First-principles data

* trigonal B2 F2 Ge1 O3 in P31m, No. 157: r2SCAN+rVV10 germanium 4s occupation number per atom 1.8, normalized first moment of the occupied Ge 4s projected density of states about the VBM -3.97 eV, germanium 4p occupation number per atom 1.1, normalized first moment of the occupied Ge 4p projected density of states about the VBM -3.42 eV, boron 2p occupation number per atom 1.0, normalized first moment of the occupied B 2p projected density of states about the VBM -6.52 eV
* monoclinic Ba1 Co1 O5 Pu1 in C2/c, No. 15: r2SCAN+U ΔE<sub>f</sub> -2.6 eV atom⁻¹
* monoclinic Co2 Na3 O6 Sb1 in C2/m, No. 12: r2SCAN+U Curie–Weiss temperature 26 K [expt.: Curie-Weiss temperature = -10 K (approximate, high-temperature Curie-Weiss fit, magnetic susceptibility)]
* yavapaiite-type SrGe(PO<sub>4</sub>)<sub>2</sub> in C2/m, No. 12, CB electrons: r2SCAN with spin–orbit coupling S (900 K, doping 1e+18 cm⁻³) -646 μV/K, S (900 K, doping 1e+19 cm⁻³) -449 μV/K, S (900 K, doping 1e+20 cm⁻³) -264 μV/K, S (900 K, doping 1e+21 cm⁻³) -126 μV/K
* cubic ordered ZnTe<sub>0.125</sub>Se<sub>0.875</sub> in F-43m, No. 216: r2SCAN meta-GGA √⟨u²⟩ per Cartesian component for Zn at 0 K 0.049 Å, √⟨u²⟩ per Cartesian component for Te at 0 K 0.038 Å, √⟨u²⟩ per Cartesian component for Se at 0 K 0.042 Å
* tetragonal O4 Pu1 Y1 in P4/mmm, No. 123: r2SCAN shifted to the HSE06 gap long-wavelength refractive index 2.51, ε<sub>inf</sub> 6.28, real refractive index (589 nm) 3.17, long-wavelength refractive-index anisotropy 0.201, optical birefringence at 589 nm 0.746, direct-transition absorption onset at α = 1 × 10⁴ cm⁻¹ 1.93 eV
* orthorhombic In4 Mg1 Pd1 in Cmcm, No. 63: r2SCAN meta-GGA reflectivity at 450 nm 77 %, reflectivity at 550 nm 77 %, reflectivity at 633 nm 75 %, reflectivity at 650 nm 75 %
* triclinic Cr1 O12 W3 in P1, No. 1, p-type transport: HSE06 with spin–orbit coupling S (600 K, doping 1e+18 cm⁻³) 814 μV/K, S (600 K, doping 1e+19 cm⁻³) 616 μV/K, S (600 K, doping 1e+20 cm⁻³) 419 μV/K, S (600 K, doping 1e+21 cm⁻³) 231 μV/K
* orthorhombic Mo3 S6 Se2 W1 in Imm2, No. 44, V<sub>Se</sub><sup>0</sup>, vs. pure elements, 24 atoms/cell: rVV10 defect formation enthalpy ΔH<sub>f</sub> 2.7 eV
* orthorhombic Cs1 O4 P1 Zn1 in Pna2<sub>1</sub>, No. 33: r2SCAN meta-GGA n<sub>a</sub> 1.605, index of refraction for b-polarized light 1.609, refractive index n<sub>c</sub> (E ∥ c) 1.619
* orthorhombic Rb2 S4 W1 in Pnma, No. 62: r2SCAN+rVV10 total magnetic moment per atom 0.0 μ_B/atom
* orthorhombic Ge1 O2 in Ama2, No. 40: r2SCAN meta-GGA (remark: signs depend on the cell's orientation) ionic Pockels tensor component r<sub>42</sub>^ion -0.69 pm/V, ionic Pockels tensor component r<sub>13</sub>^ion 0.56 pm/V, ionic Pockels tensor component r<sub>51</sub>^ion 0.52 pm/V, ionic Pockels tensor component r<sub>23</sub>^ion -0.42 pm/V, ionic Pockels tensor component r<sub>33</sub>^ion -0.08 pm/V
* Ti2MoSe2Te4 in P3m1, on the lattice of W2MoSe2Te4: rVV10 electronic DOS in a window of about ±0.2 eV centered on the Fermi energy 0.621 states/eV per atom
* In2GeSe4 in C2/m: r2SCAN+rVV10 modulus of rigidity (G) 25 GPa, modulus of elasticity 64 GPa
* rhombohedral Co2 Fe7 Zr3 in R-3m, No. 166: r2SCAN meta-GGA PDOS(E<sub>F</sub>) of zirconium 4d orbitals per eV per atom of Zr 0.60, PDOS(E<sub>F</sub>) of iron 3d orbitals per eV per atom of Fe 0.54, PDOS(E<sub>F</sub>) of cobalt 3d orbitals per eV per atom of Co 1.11
* tetragonal Sb1 Si1 Ti1(100) surface in P4/nmm, No. 129, 10.8-Å-thick slab: vdW-DF-cx electronic DOS in a window of about ±0.2 eV centered on the Fermi energy 0.639 states/eV per atom
* Zr2PdMn3Al2 in P3m1, +0.8% biaxial strain in the (10-10) plane: DFT (PBEsol) total magnetic moment per atom 1.0 μ_B/atom
* NiGa2Al6 in P-62m: r2SCAN meta-GGA shortest Ni–Al bond length 2.46 Å, shortest Ga–Al bond length 2.58 Å
* orthorhombic O12 Rb1 Ta3 Te2 in Pbcm, No. 57: r2SCAN meta-GGA computed band gap 3.4 eV
* tetragonal S19 Sm10 in P4<sub>2</sub>/n, No. 86: HSE06 hybrid DFT (remark: 4f levels left out) computed band gap 1.2 eV
* zinc-blende InAs, Ge<sub>As</sub>: r2SCAN+rVV10 with HSE06 band edges number of unpaired electrons per defect of charge 0 1, number of unpaired electrons per defect of charge -1 0.00
* monoclinic Ba1 I1 O4 Tc1 in C2/m, No. 12: r2SCAN+rVV10 ΔE<sub>f</sub> -2.0 eV atom⁻¹
* trigonal Al1 Ni1 Zn1 Zr1 in P-3m1, No. 164: PBEsol+DMFT maximum PM-phase persistent d-shell moment 0.077 μ_B, maximum instantaneous local moment of a d shell 1.014 μ_B, mass enhancement m*/m 1.140
* orthorhombic CuTe (001) with an orthorhombic NiSi (111) overlayer: r2SCAN+rVV10 ideal work of separation (W<sub>sep</sub>) 1.20 J m-2, shortest film–substrate distance 2.46 Å, ΔΦ (NiSi relative to CuTe) -0.18 eV
* InGaSiSe2 in P3m1: r2SCAN+rVV10 ΔE<sub>f</sub> -0.5 eV atom⁻¹
* Bi2In4S9 in P21/m, (001) surface: r2SCAN+rVV10 surface energy γ 0.6 J m-2
* rhombohedral C1 Sc2 Sn1 in R-3m, No. 166: DFT (PBEsol) resistivity ρ at 300 K 23 μΩ-cm
* cubic Cr1 Mn4 Nb1 in F-43m, No. 216: r2SCAN meta-GGA Fermi-level density of states 0.59 per eV per atom
* orthorhombic Ca<sub>2</sub>Ge (001) with a hexagonal Re (10-10) overlayer: r2SCAN+rVV10 shortest film–substrate distance 2.49 Å, interface dipole barrier 2.06 eV
* orthorhombic Ba2 O4 Th1 in Pbam, No. 55: r2SCAN meta-GGA electron effective mass 0.73 mₑ
* Ba2CaCuCr2F14 in C2/c: r2SCAN+U shortest Cu–F bond length 1.87 Å, shortest Cr–F bond length 1.89 Å, shortest Ca–F bond length 2.26 Å, shortest Ba–F bond length 2.66 Å
* Al(NO3)(SeO4)·7H2O in P-1: r2SCAN+rVV10 electron effective mass 12.00 mₑ